BaZn2(AsO4)2 (P21/c), N on O's site, site 4e at 0.24 0.08 0.82 by r2SCAN with HSE06 band edges → no-phonon line energy for hole trapping by the defect in charge state -1 2.81 eV, relaxation energy for hole capture in charge state -1 1.11 eV, ⟨ħω⟩ (h⁺ capture, initial q = -1) 58 meV, Huang–Rhys factor (lower bound) for hole capture in the -1 charge state 19.2, ΔEb (classical, nonradiative hole capture, q = -1) 0.65 eV, vertical emission energy for radiative hole capture by the -1 state 1.70 eV
Cd5OS4 (I-4m2, no. 119), Co-on-Cd substitution, site multiplicity 4, Wyckoff letter e, coordinates 0 0 0.22 by r2SCAN with HSE06 band edges (remark: further charges may be stable) → no-phonon line energy for hole trapping by the defect in charge state 0 0.96 eV, relaxation energy for hole capture in charge state 0 0.47 eV, ⟨ħω⟩ (h⁺ capture, initial q = 0) 41 meV, Huang–Rhys factor (lower bound) for hole capture in the 0 charge state 11.5, ΔEb (classical, nonradiative hole capture, q = 0) 0.12 eV, vertical emission energy for radiative hole capture by the 0 state 0.48 eV
calcium monoaluminate-II, native Al interstitial by r2SCAN with HSE06 band edges (remark: further charges may be stable) → no-phonon line energy for hole trapping by the defect in charge state +1 4.52 eV, relaxation energy for hole capture in charge state +1 1.89 eV, ⟨ħω⟩ (h⁺ capture, initial q = +1) 60 meV, Huang–Rhys factor (lower bound) for hole capture in the +1 charge state 31.2, ΔEb (classical, nonradiative hole capture, q = +1) 0.92 eV, vertical emission energy for radiative hole capture by the +1 state 2.63 eV
monoclinic ZrO2 (P21/c), interstitial Fe by HSE06 → zero-phonon line for electron capture in charge state +3 3.18 eV
inverse spinel magnesium orthostannate (Imma, no. 74), native O interstitial by r2SCAN with HSE06 band edges (remark: further charges may be stable) → zero-phonon line for electron capture in charge state +1 2.97 eV, lattice reorganization energy λ (e⁻ capture, initial q = +1) 1.15 eV, mean phonon energy ħω for electron capture at q = +1 82 meV, classical energy barrier to non-radiative electron capture by the defect in charge state +1 0.73 eV, Eem (radiative e⁻ capture, initial charge +1) 1.83 eV, emission linewidth at 300 K for electron capture by the +1 charge state 0.75 eV
B1 magnesium selenide, Cu-on-Mg substitution by r2SCAN with HSE06 band edges (remark: further charges may be stable) → zero-phonon line for electron capture in charge state 0 1.05 eV, lattice reorganization energy λ (e⁻ capture, initial q = 0) 0.43 eV, mean phonon energy ħω for electron capture at q = 0 26 meV, lower bound on the Huang–Rhys factor S for electron capture in charge state 0 16.3, classical energy barrier to non-radiative electron capture by the defect in charge state 0 0.23 eV, Eem (radiative e⁻ capture, initial charge 0) 0.63 eV
NdOCl (P4/nmm), F on O's site by r2SCAN with HSE06 band edges → no-phonon line energy for hole trapping by the defect in charge state 0 5.62 eV, relaxation energy for hole capture in charge state 0 0.76 eV, ⟨ħω⟩ (h⁺ capture, initial q = 0) 35 meV, Huang–Rhys factor (lower bound) for hole capture in the 0 charge state 21.9, ΔEb (classical, nonradiative hole capture, q = 0) 7.70 eV, vertical emission energy for radiative hole capture by the 0 state 4.85 eV
huntite-type holmium aluminium borate, Be-on-B substitution, site multiplicity 9, Wyckoff letter e, coordinates 0.44 0 0.5 by r2SCAN with HSE06 band edges (remark: further charges may be stable) → zero-phonon line for electron capture in charge state 0 5.76 eV, lattice reorganization energy λ (e⁻ capture, initial q = 0) 1.38 eV, mean phonon energy ħω for electron capture at q = 0 89 meV, lower bound on the Huang–Rhys factor S for electron capture in charge state 0 15.5, classical energy barrier to non-radiative electron capture by the defect in charge state 0 3.45 eV, Eem (radiative e⁻ capture, initial charge 0) 4.37 eV
magnesium germanium nitride (Cm, no. 8), Co-on-Mg substitution, 2a site at (0, 0, 0) by r2SCAN with HSE06 band edges (remark: further charges may be stable) → zero-phonon line for electron capture in charge state +1 1.79 eV, lattice reorganization energy λ (e⁻ capture, initial q = +1) 0.44 eV, mean phonon energy ħω for electron capture at q = +1 75 meV, lower bound on the Huang–Rhys factor S for electron capture in charge state +1 5.9, Eem (radiative e⁻ capture, initial charge +1) 1.35 eV
Aurivillius-phase Bi2W2O9 (Pbcn, no. 60), Sn-on-Bi substitution by r2SCAN with HSE06 band edges → no-phonon line energy for hole trapping by the defect in charge state -1 2.21 eV, relaxation energy for hole capture in charge state -1 1.06 eV, ⟨ħω⟩ (h⁺ capture, initial q = -1) 53 meV, Huang–Rhys factor (lower bound) for hole capture in the -1 charge state 20.2, ΔEb (classical, nonradiative hole capture, q = -1) 0.31 eV, vertical emission energy for radiative hole capture by the -1 state 1.15 eV
orthorhombic stannous sulfide (Pnma, no. 62), S monovacancy by r2SCAN+rVV10 with HSE06 band edges (remark: further charges may be stable) → zero-phonon line for electron capture in charge state +2 0.70 eV, lattice reorganization energy λ (e⁻ capture, initial q = +2) 0.60 eV, mean phonon energy ħω for electron capture at q = +2 10 meV, lower bound on the Huang–Rhys factor S for electron capture in charge state +2 62.2, classical energy barrier to non-radiative electron capture by the defect in charge state +2 0.00 eV
Sr2ZnBiP (strontium zinc bismuth phosphide) (P21/m, no. 11), C-on-P substitution by r2SCAN+rVV10 with HSE06 band edges → zero-phonon line for electron capture in charge state 0 0.68 eV, lattice reorganization energy λ (e⁻ capture, initial q = 0) 0.31 eV, mean phonon energy ħω for electron capture at q = 0 21 meV, lower bound on the Huang–Rhys factor S for electron capture in charge state 0 14.4, classical energy barrier to non-radiative electron capture by the defect in charge state 0 0.11 eV, Eem (radiative e⁻ capture, initial charge 0) 0.37 eV
tetradymite Bi2Te2S, antisite S on the Bi sublattice by r2SCAN+rVV10 with HSE06 band edges (remark: further charges may be stable) → no-phonon line energy for hole trapping by the defect in charge state -1 0.41 eV, relaxation energy for hole capture in charge state -1 0.23 eV, ⟨ħω⟩ (h⁺ capture, initial q = -1) 15 meV, Huang–Rhys factor (lower bound) for hole capture in the -1 charge state 15.4, ΔEb (classical, nonradiative hole capture, q = -1) 0.04 eV
GaAl2Sb3 (gallium aluminum antimonide) (Cc, no. 9), Si-on-Al substitution, 4a site at (-0.0, 0.25, 0.5) by r2SCAN+rVV10 with HSE06 band edges → no-phonon line energy for hole trapping by the defect in charge state -1 1.22 eV
CuAlGeS4 (I-4, no. 82), Ge monovacancy by r2SCAN with HSE06 band edges (remark: further charges may be stable) → no-phonon line energy for hole trapping by the defect in charge state -1 2.01 eV, relaxation energy for hole capture in charge state -1 0.90 eV, ⟨ħω⟩ (h⁺ capture, initial q = -1) 17 meV, Huang–Rhys factor (lower bound) for hole capture in the -1 charge state 52.9, ΔEb (classical, nonradiative hole capture, q = -1) 0.34 eV, vertical emission energy for radiative hole capture by the -1 state 1.11 eV
CsMgH3 (R-3m), H vacancy, site 18h at 0.14 0.86 0.56 by r2SCAN with HSE06 band edges (remark: further charges may be stable) → no-phonon line energy for hole trapping by the defect in charge state 0 2.87 eV, relaxation energy for hole capture in charge state 0 0.86 eV, ⟨ħω⟩ (h⁺ capture, initial q = 0) 93 meV, Huang–Rhys factor (lower bound) for hole capture in the 0 charge state 9.3, ΔEb (classical, nonradiative hole capture, q = 0) 1.17 eV, vertical emission energy for radiative hole capture by the 0 state 2.01 eV
BeSiP2 (I-42d, no. 122), antisite Si on the P sublattice by r2SCAN with HSE06 band edges → zero-phonon line for electron capture in charge state 0 1.01 eV, lattice reorganization energy λ (e⁻ capture, initial q = 0) 0.25 eV, mean phonon energy ħω for electron capture at q = 0 57 meV, lower bound on the Huang–Rhys factor S for electron capture in charge state 0 4.4, classical energy barrier to non-radiative electron capture by the defect in charge state 0 0.59 eV, Eem (radiative e⁻ capture, initial charge 0) 0.76 eV
monoclinic Ga2S3 (Cc), Zn on Ga's site, site 4a at 0.16 0.4 0.49 by r2SCAN with HSE06 band edges (remark: further charges may be stable) → zero-phonon line for electron capture in charge state 0 2.09 eV, lattice reorganization energy λ (e⁻ capture, initial q = 0) 0.43 eV, mean phonon energy ħω for electron capture at q = 0 30 meV, lower bound on the Huang–Rhys factor S for electron capture in charge state 0 14.1, classical energy barrier to non-radiative electron capture by the defect in charge state 0 1.60 eV, Eem (radiative e⁻ capture, initial charge 0) 1.66 eV
CaZr2TeO8 (Cmmm, no. 65), Sb-on-Te substitution by r2SCAN with HSE06 band edges (remark: further charges may be stable) → zero-phonon line for electron capture in charge state 0 3.00 eV, lattice reorganization energy λ (e⁻ capture, initial q = 0) 1.34 eV, mean phonon energy ħω for electron capture at q = 0 48 meV, lower bound on the Huang–Rhys factor S for electron capture in charge state 0 27.6, classical energy barrier to non-radiative electron capture by the defect in charge state 0 0.51 eV, Eem (radiative e⁻ capture, initial charge 0) 1.66 eV
La2SnS5 (lanthanum tin sulfide) (Pbam, no. 55), antisite Sn on the S sublattice, Wyckoff site 4g, x = 0.19, y = 0.07, z = 0 by r2SCAN with HSE06 band edges (remark: further charges may be stable) → no-phonon line energy for hole trapping by the defect in charge state +2 0.33 eV, relaxation energy for hole capture in charge state +2 0.34 eV, ⟨ħω⟩ (h⁺ capture, initial q = +2) 18 meV, Huang–Rhys factor (lower bound) for hole capture in the +2 charge state 18.9, ΔEb (classical, nonradiative hole capture, q = +2) 0.00 eV
BaSr2MgSi2O8 (P-3m1, no. 164), N-on-O substitution, Wyck. 6i, x/a = 0.18, y/b = 0.82, z/c = 0.68 by r2SCAN with HSE06 band edges → zero-phonon line for electron capture in charge state 0 4.16 eV, lattice reorganization energy λ (e⁻ capture, initial q = 0) 1.32 eV, mean phonon energy ħω for electron capture at q = 0 71 meV, lower bound on the Huang–Rhys factor S for electron capture in charge state 0 18.6, Eem (radiative e⁻ capture, initial charge 0) 2.84 eV
Ag3NbS4 (silver niobium sulfide) (P-43m, no. 215), S monovacancy by r2SCAN+rVV10 with HSE06 band edges (remark: further charges may be stable) → no-phonon line energy for hole trapping by the defect in charge state -1 2.31 eV, relaxation energy for hole capture in charge state -1 0.18 eV, ⟨ħω⟩ (h⁺ capture, initial q = -1) 31 meV, vertical emission energy for radiative hole capture by the -1 state 2.13 eV, photoluminescence linewidth at 300 K for recombination of a valence-band hole with the defect in charge state -1 0.24 eV
LiSi2N3 (Cmc21, no. 36), Al-on-Si substitution by r2SCAN with HSE06 band edges (remark: further charges may be stable) → zero-phonon line for electron capture in charge state 0 5.21 eV, lattice reorganization energy λ (e⁻ capture, initial q = 0) 1.00 eV, mean phonon energy ħω for electron capture at q = 0 79 meV, lower bound on the Huang–Rhys factor S for electron capture in charge state 0 12.7, classical energy barrier to non-radiative electron capture by the defect in charge state 0 4.45 eV, Eem (radiative e⁻ capture, initial charge 0) 4.21 eV
zinc-blende aluminum monophosphide, Ti-on-Al substitution by HSE06 → zero-phonon line for electron capture in charge state +1 1.26 eV, lattice reorganization energy λ (e⁻ capture, initial q = +1) 0.21 eV, mean phonon energy ħω for electron capture at q = +1 48 meV, lower bound on the Huang–Rhys factor S for electron capture in charge state +1 4.4, classical energy barrier to non-radiative electron capture by the defect in charge state +1 1.29 eV, Eem (radiative e⁻ capture, initial charge +1) 1.04 eV